Computed values

With DFT-r2SCAN, we obtain for Ca8PdAu2 (C2/m) a N_3d(EF) of Ca in states/(eV·Ca atom) of 0.71, a N_4d(EF) of Pd in states/(eV·Pd atom) of 0.082 and a N_5d(EF) of Au in states/(eV·Au atom) of 0.047.
Calculations on a-Te0.45Ge0.3Sb0.13As0.12 with r2SCAN+rVV10 (remark: a learned potential made the glass) yield a Born effective charge averaged over As atoms of -0.49 e, a Born effective charge averaged over Ge atoms of 1.76 e, a Born effective charge averaged over Sb atoms of 2.61 e and a Born effective charge averaged over Te atoms of -1.89 e.
Calculations on TbNi2Ge2 (I4/mmm) with DFT-r2SCAN yield a bulk elastic modulus of 131 GPa.
With DFT-r2SCAN, we obtain for Fe substituting for Au (next to 9 Au and 3 Sn) in Au5Sn (R32) (1 in 20) a substitution energy E_sub of 0.7 eV.
With DFT-r2SCAN, we obtain for PrFe4B4 (P42/n) an elastic constant C11 of 297 GPa, an elastic constant C12 of 115 GPa, an elastic constant C13 of 49.0 GPa, an elastic constant C33 of 385 GPa, an elastic constant C44 of 98.7 GPa and an elastic constant C66 of 111 GPa.
Calculations on hafnium substituting for niobium (Hf_Nb) in NbMo (Pm-3m) (25% Hf doping) with DFT-PBEsol yield a D(E) averaged from about 0.4 eV below to about 0.4 eV above EF of 0.956 states/eV per atom.
Calculations on hexagonal FeGe (P6/mmm) (+0.8% uniaxial strain along [11-20]) with PBEsol+DMFT yield a max. long-lived d moment (PM state) of 1.133 μB, an instantaneous d-shell moment (maximum over sites) of 1.961 μB and a quasiparticle mass enhancement factor m*/mb of 2.634.
With DFT-r2SCAN, we obtain for the Si(111)–Ca interface a specific interfacial energy of -1.73 J/m².
With DFT-r2SCAN, we obtain for antimony-121 Mössbauer spectra of K4HfSb2F14 (P-1) a Sb IS vs. InSb of -5.64 mm/s, a Sb quadrupole coupling constant of 14.85 mm/s, an EFG Vzz (Sb) of -33.9 ×10²¹ V/m² and a ηQ(Sb) of 0.35.
With DFT-r2SCAN, we obtain for wurtzite-derived beta-CuGaO2(010) surface (O termination above CuGa) an outward relaxation of surface O atoms relative to the slab center of 0.16 Å.
Calculations on FePt2Sn4 (R-3m) with r2SCAN+SOC yield a m_orb(Fe) for M ∥ a of 0.064 μB and a m_orb(Pt) for M ∥ a of 0.007 μB.
With r2SCAN shifted to the HSE06 gap, we obtain for RbDyW2O8 (P-3m1) a refractive index at 589 nm (E ⊥ c) of 1.73 and a RI at 589 nm (along c) of 1.78.
Calculations on ThAl4C4 (P-3m1) with DFT-r2SCAN yield a ΔHf of -0.3 eV atom⁻¹.
Calculations on Li2Ca (Fd-3m) with DFT-r2SCAN yield a real permittivity ε′ at 633 nm of -9.4 and an imaginary part of the dielectric function at 633 nm of 1.9.
Calculations on La2AgAu (P21/m) with DFT-r2SCAN yield a real permittivity ε′ at 633 nm of -8.3 and an imaginary part of the dielectric function at 633 nm of 14.
Calculations on MgZnS2 (Pna21) with DFT-r2SCAN yield an a-axis lattice constant of 6.775 Å, a b-axis lattice constant of 7.841 Å, a unit-cell edge length c of 6.362 Å, a mass density of 3.023 g/cc, a mean nearest-neighbor separation of 2.364 Å and a mean S–neighbor distance (4 nearest neighbors) of 2.395 Å.
With DFT-r2SCAN, we obtain for Ti4W2Ge5 (Ibam) a volume-normalised absorption cross-section of a small spherical particle in water over 400–700 nm of 13 μm²/μm³ and a volume-normalised absorption cross-section of a small spherical particle in water over 700–1350 nm of 4.9 μm²/μm³.
Calculations on Ag2GaAl4 (R-3m) with DFT-r2SCAN yield an absorptive part of the interband relative permittivity at 3 eV of 12 and an absorptive part of the interband relative permittivity at 5 eV of 2.4.
Calculations on HfTeS (P-3m1) with r2SCAN+rVV10 yield a mass density of 7.05 g/cc and a cohesion energy of 5.46 eV atom⁻¹.
With DFT-r2SCAN, we obtain for YRhB4 (Pbam) a bulk elastic modulus of 220 GPa.
Calculations on BeMg3Te4 (Cm) (-1.5% uniaxial strain along [010], other dimensions held) with CAM-B3LYP yield a theoretical electronic band gap of 6.0 eV.
With DFT-r2SCAN, we obtain for Co2Al2SiGe (P4/nmm) (2:2 superlattice) (remark: doubtful: it includes the strain energy of another functional's geometry) a ΔHf of -0.3 eV atom⁻¹.
Calculations on AgNiScF6 (P-31c) with r2SCAN+U yield a mean local plus induced spin moment per Ni atom of 2 μB.
Calculations on conduction-band electrons in Cd5TeS4 (I-4m2) with HSE06+SOC yield a Seebeck coefficient at 600 K and a carrier concentration of 1e+18 cm⁻³ of -344 μV/K, a Seebeck coefficient at 600 K and a carrier concentration of 1e+19 cm⁻³ of -163 μV/K and a Seebeck coefficient at 600 K and a carrier concentration of 1e+20 cm⁻³ of -51 μV/K.
With M06-SX, we obtain for gamma-CsPbI3 (Pnma) (-0.75% biaxial strain in the (001) plane) a theoretical min. direct gap of 3.551 eV.
With r2SCAN+U, we obtain for PbMn(SO4)2 (P43212) a mean vibrational wavenumber of the Pb sublattice of 68 cm⁻¹, a mean vibrational wavenumber of the Mn sublattice of 172 cm⁻¹, a mean vibrational wavenumber of the S sublattice of 677 cm⁻¹ and a mean vibrational wavenumber of the O sublattice of 493 cm⁻¹.
With r2SCAN+SOC, we obtain for AuAgCu (I4mm) a cell volume per atom of 15 Å³/atom.
With r2SCAN with HSE06 band edges, we obtain for interstitial hydrogen (H_i) in MgCd3O4 (P-43m) (Δμ at the growth limit of lowest defect ΔHf) a ΔHf (EF = E_VBM + Eg/2) of -0.48 eV.
With DFT-r2SCAN, we obtain for SrCaGa (Pnma) a reflectivity (450 nm) of 44 %, a reflectivity (550 nm) of 62 %, a reflectivity (633 nm) of 66 % and a reflectivity (650 nm) of 67 %.
With PET-OMat-S (machine-learned potential), we obtain for Pb2CdSnTe4 (P4mm) a cell volume per atom of 33 Å³/atom.
Calculations on Ga2SiSe (I-42d) with G0W0 with spin-orbit coupling yield a theoretical electronic band gap of 1.8 eV.
Calculations on InSiO3 (P-31m) (at T = 600 K) with DFT-r2SCAN yield a frequency at 50% cumulative lattice thermal conductivity for 100 nm grains of 74 cm⁻¹ and a frequency at 90% cumulative lattice thermal conductivity for 100 nm grains of 390 cm⁻¹.